First-principles data

Formula; Space group; System; Method; Remark; Result
CuMgGe2O6; C2/c, No. 15; -; r²SCAN; -; "hole mass (at 19° from a) 2.6 m_e; hole mass (along b) 4.5 m_e; hole mass (at 19° from the normal to the ab plane) 38 m_e"
Gd3CuGeS7; P6_3, No. 173; at 300 K; r²SCAN; -; "lattice thermal conductivity within one 100 nm grain (a) 1.3 W/(m K); lattice thermal conductivity within one 100 nm grain (b) 1.3 W/(m K); lattice thermal conductivity within one 100 nm grain (c) 1.6 W/(m K)"
Li4FeSi2O7; Cc; -; r²SCAN+U; -; "electron density of states mass 8.2 m_e; effective density of conduction states at 300 K 5.9e+20 per cm³; distance to the next conduction band of its spin 0.00 eV; distance to the conduction bottom of the other spin 0.09 eV; hole density of states mass 21 m_e; effective density of valence states at 300 K 2.4e+21 per cm³"
Zn3BN3; P4/mmm, No. 123; -; GGA-PBEsol; -; lowest optical phonon at the zone centre (negative if imaginary) 77.91 cm⁻¹
AuSeCl; P-1, No. 2; -; r²SCAN+D3(BJ); -; lowest optical phonon at the zone centre (negative if imaginary) 49.21 cm⁻¹
Mn3V2O8; Cmce, No. 64; -; r²SCAN+U; -; magnetic moment 0.4 μB/atom
Li27Mg6Mn5N22; P1; -; r²SCANh; -; volume 10 Å³/atom
C16H12Cl2O4; P-1, No. 2; -; HSE; -; "calculated least direct gap 4.43 eV; calculated band gap with spin-orbit coupling 4.38 eV"
BaPd3Al5; Cmcm, No. 63; -; r²SCAN; -; "wavelength (dip in reflectance) 420 nm; reflectance (dip in reflectance) 41 %"
InGaS3; Cmc21; Mg on Ga's site; r²SCAN+rVV10 with HSE06 band edges; further charges may be stable; emission width at 300 K (electron capture at charge 0) 0.40 eV
La6Ge3TeS2; C2/m, No. 12; -; r²SCAN+rVV10; -; "field gradient Vzz (Te) -4.35 ×10²¹ V/m²; field gradient's asymmetry (Te) 0.59; field gradient Vzz (S) -1.08 ×10²¹ V/m²; field gradient's asymmetry (S) 0.49; quadrupole coupling size (S) 1.80 MHz; highest NQR line (S) 0.937 MHz"
Ca2SSe; P4/mmm; -1.5% biaxial strain in the (001) plane; r²SCAN; -; "lattice constant a 4.059 Å; lattice constant c 5.858 Å; density 3.289 g/cm³; mean distance to the nearest neighbour 2.870 Å; shortest distance from Ca to its first shell of neighbours 2.870 Å; longest distance from Ca to its first shell of neighbours 2.929 Å"
ilmenite-type MgTiO3; -; -; r²SCAN+U; -; magnetic moment 0.0 μB/atom
Ca3Ga2O6; I4/mmm; at 9 GPa; r²SCAN; -; "lowest optical phonon at the zone centre (negative if imaginary) 102.3 cm⁻¹; mean electronic relative permittivity 3.699; long-wavelength refractive index (mean over directions) 1.923"
MgIn2Sc3Cu6; Immm, No. 71; -; HSE; -; calculated band gap 0.0 eV
LaLuS2; R-3m, No. 166; -; GGA-PBEsol; -; "density of states within about 0.2 eV of the Fermi level 0.449 states/eV per atom; mean Fermi velocity 6.448 10⁵ m/s; shear modulus (Hill average) 51.23 GPa; Young's modulus (Hill average) 130.8 GPa; elastic constant C11 162.8 GPa; elastic constant C12 42.98 GPa"
Cd3Zn2Te5; I-4m2; -; Stillinger-Weber (force field); without LO-TO splitting; highest zone-center phonon 259 cm-1
trigonal Ti2C; R-3m, No. 166; -; r²SCAN; -; "shear modulus 69 GPa; Young's modulus 178 GPa"
ThPtAl; P-62m, No. 189; -; isotropic Eliashberg theory in r²SCAN; -; superconducting temperature by isotropic Eliashberg theory in r2SCAN 0.0 K
SrAsP2; C2/m, No. 12; -; r²SCAN; -; "absorption of a small sphere in water (400 to 700 nm) 7.4 μm²/μm³; absorption of a small sphere in water (700 to 1350 nm) 1.8 μm²/μm³"
Hf2FeCo; P4/mmm, No. 123; -; r²SCAN; -; "unscreened plasma energy of free electrons 4.90 eV; lowest plasmon 18.67 eV; sunlight absorbed by an opaque piece 49 %; daylight through a 10 nm film 23 %; width of hyperbolic range 0.00 eV; mean interband ε2 from 800 to 2500 nm 15"
Ac3Ga5SiO14; P3; -; r²SCAN; -; formation energy -2.8 eV/atom
Ba2Ca3Pt2; C2/m; -; r²SCAN; -; "unscreened plasma energy of free electrons 2.16 eV; least unscreened plasma energy over polarisations 2.07 eV; lowest plasmon 8.46 eV; plasmonic quality −ε1/ε2 at 633 nm 0.53; sunlight absorbed by an opaque piece 45 %; daylight through a 10 nm film 47 %"
C6H3F3; C2/c, No. 15; -; r²SCAN+rVV10; -; distance to the next valence band 0.12 eV